Sc2Sr2B4O11 [P-1, No. 2] by r2SCAN meta-GGA -> magnetic moment per formula unit 0.00 μB
CrB-type scandium monosilicide by r2SCAN meta-GGA -> magnetic moment per formula unit 0.00 μB
Mn8Ni6P7 [P-6] by DFT (PBE) (remark: another spin order may be lower) -> total magnetic moment 18.19 μB per formula unit
CsDyZnTe3 (cesium dysprosium zinc telluride) [Cmcm, No. 63] by r2SCAN meta-GGA (remark: 4f moments left out) -> total magnetic moment 0.00 μB per formula unit
Cs2NaSb7 (cesium sodium antimonide) [P1, No. 1] by HSEsol -> magnetic moment per formula unit 0.00 μB
Ca6Fe2O (calcium iron oxide) [Fm-3m, No. 225] by r2SCAN meta-GGA (remark: doubtful: the run may have ended in a false, metastable or unconverged electronic or spin state; another spin order may be lower) -> total magnetic moment per formula unit 4.37 μB
cubic RbCdCl3 [Pm-3m] by r2SCAN meta-GGA -> total spin moment per formula unit 0.00 μB
CaGdZn2Ge2 (calcium gadolinium zinc germanide) [P-3m1, No. 164] by r2SCAN meta-GGA -> magnetic moment 7.42 μB/formula unit